Formula, Symmetry, Functional, Result
rhombohedral HgNi4O5, "R-3m, No. 166", r2SCAN+U, cell volume V (hexagonal axes) 314.4 Å³; number of formula units Z 3
rhombohedral Ga4AlAs5, "R3m, No. 160", DFT-PBE, cell volume V (hexagonal axes) 711.0 Å³; number of formula units Z 3
orthorhombic CaZrO3, "Cmcm, No. 63", DFT-HSE06, cell volume V 252.3 Å³; number of atoms in the cell 20
Heusler NbRu2Ga, "Fm-3m, No. 225", DFT-r2SCAN, cell volume V (Z = 4) 233.4 Å³
Ca2NiRhGe4, Amm2, DFT-r2SCAN, cell volume V (Z = 2) 295.4 Å³
LiCaYMg3N4, Pc, DFT-r2SCAN, cell volume V 251.4 Å³; number of formula units Z 2
monoclinic AgCuGa2Te2S2, "C2, No. 5", DFT-PBEsol, cell volume V (16 atoms) 375.7 Å³; volume per atom 23.48 Å³
Y9In3O2, P-3m1, DFT-r2SCAN, cell volume V 336.4 Å³; number of atoms in the cell 14
triclinic Ru4Ta3NbC6, "P1, No. 1", DFT-PBEsol, cell volume V 162.7 Å³; number of formula units Z 1
tetragonal Mg2LuZn4, "I4/mmm, No. 139", r2SCAN+rVV10+SOC, cell volume V (Z = 2) 244.6 Å³; volume per atom 17.47 Å³
Ga6PAs5, C2, DFT-PBEsol, cell volume V 532.8 Å³; number of atoms in the cell 24
hexagonal Zr2CAs, "P63/mmc, No. 194", rev-vdW-DF2, cell volume V 130.9 Å³; number of formula units Z 2